Formula & System & Theory & Hole mobility at room temperature (AMSET) [cm2/V·s] & Second-best-axis μ$_{p}$ at room temperature computed with AMSET [cm2/V·s] & Fröhlich scattering fraction for holes in the impurity-free crystal at room temperature [%] & Intrinsic hole–polar-phonon scattering rate at room temperature [per ps] & AMSET-calculated mobility at room temperature for a hole concentration of 10¹⁹ cm⁻³ [cm2/V·s] & p-type conductivity at p = 10¹⁹ cm⁻³ and 300 K (AMSET) [S/cm] & lab value \\
\hline
zinc-blende gallium phosphide & temperature: 300, bands: hse06, carriers: holes, doping: 19 & AMSET (r²SCAN's bands fitted to HSE06's, with spin-orbit coupling) & 270 & 270 & 81 & 11.3 & 117 & 187 & hole mobility 150 cm²/(V s) (298 K) \\